Calculated properties

compound; space group; method; result
HgAsBr; P21/m; r²SCAN with spin–orbit coupling; "valence spin splitting 0.00 meV; valence spin splitting coefficient α 0.00 eV Å; conduction spin splitting 0.00 meV; conduction spin splitting coefficient α 0.00 eV Å"
KAsTeO6; No. 149; r²SCAN with spin–orbit coupling; "valence spin splitting 2 meV; conduction spin splitting 0.00 meV"
CsRbNaP; No. 164; r²SCAN with spin–orbit coupling; "valence spin splitting 0.00 meV; valence spin splitting coefficient α 0.00 eV Å; conduction spin splitting 0.00 meV; conduction spin splitting coefficient α 0.00 eV Å"
BiZrO4; No. 2; r²SCAN with spin–orbit coupling; "valence spin splitting 0.00 meV; valence spin splitting coefficient α 0.00 eV Å; conduction spin splitting 0.00 meV; conduction spin splitting coefficient α 0.00 eV Å"
CaSiAs2; No. 122; r²SCAN with spin–orbit coupling; "valence spin splitting 0.00 meV; valence spin splitting coefficient α 0.12 eV Å; conduction spin splitting 17 meV"
Al4SiO8; No. 12; r²SCAN with spin–orbit coupling; "valence spin splitting 0.00 meV; valence spin splitting coefficient α 0.00 eV Å; conduction spin splitting 0.00 meV; conduction spin splitting coefficient α 0.00 eV Å"
Sr2GaSiP; No. 11; r²SCAN with spin–orbit coupling; "valence spin splitting 0.00 meV; valence spin splitting coefficient α 0.00 eV Å; conduction spin splitting 0.00 meV; conduction spin splitting coefficient α 0.00 eV Å"
C18H16O4; No. 2; r²SCAN with spin–orbit coupling; "valence spin splitting 0.00 meV; valence spin splitting coefficient α 0.00 eV Å; conduction spin splitting 0.00 meV; conduction spin splitting coefficient α 0.00 eV Å"
RbGa3P6O20; No. 20; r²SCAN with spin–orbit coupling; "valence spin splitting 3 meV; conduction spin splitting 0.00 meV"
PtGa2Cl8; No. 12; r²SCAN with spin–orbit coupling; "valence spin splitting 0.00 meV; valence spin splitting coefficient α 0.00 eV Å; conduction spin splitting 0.00 meV; conduction spin splitting coefficient α 0.00 eV Å"
C9H18N2O4; No. 4; r²SCAN with spin–orbit coupling; "valence spin splitting 0.00 meV; conduction spin splitting 0.00 meV"
LaAgMo2O8; No. 82; r²SCAN with spin–orbit coupling; "valence spin splitting 88 meV; valence spin splitting coefficient α 0.25 eV Å; conduction spin splitting 0.00 meV"
FrSbCl4; No. 12; r²SCAN with spin–orbit coupling; "valence spin splitting 0.00 meV; valence spin splitting coefficient α 0.00 eV Å; conduction spin splitting 0.00 meV; conduction spin splitting coefficient α 0.00 eV Å"
Rb5AgPoO2; P4/mmm; r²SCAN with spin–orbit coupling; "valence spin splitting 0.00 meV; valence spin splitting coefficient α 0.00 eV Å; conduction spin splitting 0.00 meV; conduction spin splitting coefficient α 0.00 eV Å"
Sr2MgWN4; No. 59; r²SCAN with spin–orbit coupling; "valence spin splitting 0.00 meV; valence spin splitting coefficient α 0.00 eV Å; conduction spin splitting 0.00 meV; conduction spin splitting coefficient α 0.00 eV Å"
Ba2HfO2S2; I4/mmm; r²SCAN with spin–orbit coupling; "valence spin splitting 0.00 meV; valence spin splitting coefficient α 0.00 eV Å; conduction spin splitting 0.00 meV; conduction spin splitting coefficient α 0.00 eV Å"